DFT results

## rhombohedral YAg2Zn9 (space group R-3m, No. 166)
r2SCAN results
volume-normalised absorption cross-section of a small spherical particle in water over 400–700 nm: 9.4 μm²/μm³
volume-normalised absorption cross-section of a small spherical particle in water over 700–1350 nm: 3.9 μm²/μm³

## full-Heusler Rh2MnSb (space group Fm-3m)
r2SCAN results
real relative permittivity (n² − k²) at 633 nm: 6.3
imaginary dielectric function ε_2(633 nm): 13

## LaY2Ni4Al2 (space group C2/m)
r2SCAN results
elastic constant C46: 4.8 GPa

## hexagonal SrPtZn4 (space group P-6m2, No. 187)
r2SCAN results
elastic shear modulus: 27.8 GPa
elastic modulus: 74.8 GPa
Poisson's ratio ν: 0.35
mass per unit volume: 8.23 g cm⁻³
bulk modulus B: 79.3 GPa
universal anisotropic index: 0.38

## orthorhombic ordered Cu3Sn0.5Ge0.5 (space group Pmm2, No. 25)
r2SCAN results
electronic DOS at the Fermi energy: 0.25 per eV per atom

## perovskite YTiO3
r2SCAN0 results
formation enthalpy: -3.7 eV/atom

## AlAs0.6875Sb0.3125/GaAs0.3125Sb0.6875 on AlAs0.6875Sb0.3125(001)
HSE06 with spin–orbit coupling results
barrier height for electrons going from the first layer to the second layer: -0.091 eV
barrier height for holes going from the first layer to the second layer: -0.819 eV
calculated band gap E_g of the first layer: 1.599 eV
calculated band gap E_g of the second layer: 0.689 eV

## Li4Al3Ge3O12Cl sodalite
r2SCAN results
elastic constant C11: 80.9 GPa
elastic constant C12: 42.0 GPa
elastic constant C44: 40.5 GPa

## Co2Sn5 (space group C2/c)
r2SCAN results
formation enthalpy: 0.2 eV/atom

## hexagonal CaRh6Ge3Sb (space group P-6m2, No. 187)
r2SCAN results
interband contribution to ε_2 at 3 eV: 12
interband contribution to ε_2 at 5 eV: 8.0

## Sn5BiSe6 (space group C2/m), In substituting for Sn (site 3 of 3), 1 in 20
HSE06 results
remark: doubtful: the cells may differ in a second way, such as a distortion that only some of them made, so their differences needn't come from the stated change
D(E) averaged from about 0.4 eV below to about 0.4 eV above E_F: 0.248 states/eV per atom

## monoclinic K2InGaSn4 (space group Cc, No. 9), temperature: 600, carriers: holes, doping: 19
r2SCAN results
POP share of the total hole scattering rate at 600 K (pure crystal): 69 %
polar optical phonon scattering rate of holes in the pure crystal at 600 K: 17.9 per ps
valence-band deformation potential: 2.6 eV
ε_∞ (AMSET input): 20.4
low-frequency dielectric constant used as input to AMSET: 22.9
polar phonon effective energy ħω_eff: 9 meV

## tetragonal CePo2 (space group P4/nmm, No. 129)
r2SCAN+rVV10 results
magnetic moment: 0.0 μB/atom

## rhombohedral Fr2RbVF6 (space group R-3m, No. 166)
r2SCAN+U results
mean atoms-in-molecules (AIM) charge on Fr: 0.94 e
mean atoms-in-molecules (AIM) charge on Rb: 0.90 e
mean atoms-in-molecules (AIM) charge on V: 2.11 e
mean atoms-in-molecules (AIM) charge on F: -0.81 e

## trigonal Ni2AuSn2 (space group P3m1, No. 156)
r2SCAN results
lattice parameter a: 4.288 Å
cell length c: 5.311 Å
mass per unit volume: 10.84 g cm⁻³
mean nearest-neighbour distance: 2.579 Å
smallest first-neighbour distance of nickel: 2.501 Å
largest Ni–ligand distance in the first coordination shell: 2.828 Å

## trigonal ordered HfTe1.5Se0.5 (space group P-3m1, No. 164)
r2SCAN+rVV10 results
unscreened plasma frequency: 0.79 eV
rms electron group velocity at E_F: 3.16 ×10⁵ m/s
product of electrical resistivity ρ and carrier mean free path λ: 272 ×10⁻¹⁶ Ω m²
lowest plasma frequency ω_p: 0.36 eV
largest principal plasma frequency: 0.94 eV
electrical resistivity times electron mean free path (ρ·λ) for transport along the best axis: 203 ×10⁻¹⁶ Ω m²

## triclinic C8H17N5O2 (space group P-1, No. 2)
r2SCAN+rVV10 results
nearest-neighbour H–O distance: 0.99 Å
nearest-neighbour H–N distance: 1.01 Å
nearest-neighbour C–H distance: 1.09 Å
nearest-neighbour C–N distance: 1.33 Å

## tetragonal NbBO4 (space group I-4, No. 82)
r2SCAN results
energy above the convex hull: 161 meV/atom
E_coh: 6.63 eV/atom
mass per unit volume: 2.62 g cm⁻³
observed: NbBO4 (zircon type, I41/amd): density = 5.27 g/cm³ (X-ray density)

## rhombohedral Cu13Mg6Co4Sb3O26 (space group R3, No. 146)
r2SCAN+U results
incompressibility: 137 GPa

## monoclinic GdCrVO6 (space group Cc, No. 9)
r2SCAN+U results
μ_0M_s: 0.99 T

## monoclinic lanthanum tantalate, H at an interstitial site (H_{i}), in the growth limit that most favours this defect
r2SCAN with HSE06 band edges results
formation energy (charge +1, Fermi level at VBM): -2.46 eV
formation energy (charge -1, Fermi level at VBM): 5.75 eV

## monoclinic PNO (space group Cc, No. 9), biaxially strained by +1.5% in the (001) plane
HSE06+BSE results
binding energy of the lowest Q = 0 exciton: 1.507 eV
lowest dipole-allowed exciton energy: 5.946 eV
n at 589 nm including e–h interaction: 1.848

## BaAuIn2Ga (space group I4mm)
r2SCAN results
(ρλ)_max (worst transport axis): 20.3 ×10⁻¹⁶ Ω m²

## monoclinic Pd5As (space group C2/m, No. 12)
r2SCAN results
remark: metallic, and in good metals electrons carry most of the heat
B/G: 3.65
longitudinal sound velocity v_L: 4.51 km s⁻¹
transverse elastic wave velocity v_t: 2.02 km s⁻¹
average sound velocity: 2.28 km s⁻¹
Θ_D: 275 K
minimum lattice thermal conductivity: 0.78 W/(m·K)

## La2Pd5Cu2Ag (space group P4/mbm)
r2SCAN results
(ρλ)_max (worst transport axis): 36.2 ×10⁻¹⁶ Ω m²

## orthorhombic TiBi2 (space group Fddd, No. 70)
r2SCAN results
mass per unit volume: 10.61 g cm⁻³
energy relative to competing phases: 3 meV/atom
E_coh: 3.24 eV/atom
D(E_F): 0.40 per eV per atom

## chalcopyrite lithium indium telluride (space group I-42d, No. 122)
TASK results
calculated TASK band gap indirectness (E_dir − E_g): 0.00 eV

## PtSb2S4 (space group P21/c)
r2SCAN+rVV10 results
volume per atom: 23 Å³/atom

## rhombohedral CdAl3Sb3Se (space group R3m, No. 160)
r2SCAN results
formation enthalpy: -0.3 eV/atom

## orthorhombic La3Pd2Cu9 (space group Immm, No. 71)
r2SCAN results
interband contribution to ε_2 at 0.5 eV: 93
interband contribution to ε_2 at 0.75 eV: 52
interband contribution to ε_2 at 1 eV: 43
interband contribution to ε_2 at 1.25 eV: 29
interband contribution to ε_2 at 1.5 eV: 19
interband contribution to ε_2 at 2 eV: 15

## CuPt-ordered Ga0.5Al0.5As (space group R3m, No. 160), Si incorporated on the Al sublattice (Si_{Al})
r2SCAN with HSE06 band edges results
(+/0) thermodynamic transition level above the valence band edge: 1.70 eV
(+/0) thermodynamic transition level below the conduction band edge: 0.01 eV

## Bi2Cu2InO4S2 (space group I4/mmm)
r2SCAN+rVV10 results
real relative permittivity (n² − k²) at 633 nm: 7.0
imaginary dielectric function ε_2(633 nm): 1.2